{"formula": "Mg₂CaBa₂As₂F₄", "sg": "I4/mmm", "case": "wavelength: 193", "xc": "HSE06 with independent particles, at long wavelengths", "independent-particle refractive index n(λ → ∞) from the HSE06 band structure": 2.22, "Δn(ω→0) (IPA on HSE06 bands)": 0.060}
{"formula": "cubic ZnSe(110) on orthorhombic Ge₂ON₂(110)", "xc": "r2SCAN+rVV10 with HSE06 band edges", "valence band offset Ev(ZnSe) − Ev(Ge₂ON₂) [eV]": 1.10, "conduction band offset Ec(ZnSe) − Ec(Ge₂ON₂) [eV]": -1.02}
{"formula": "MnP-type PtGe", "sg": "Pnma", "case": "+3% biaxial strain in the (001) plane", "xc": "PBEsol", "lowest zone-centre optic mode frequency (negative when imaginary) [cm-1]": 25.19}
{"formula": "pyrite-type SiN₂", "xc": "r2SCAN", "enthalpy of formation [eV/atom]": -0.63}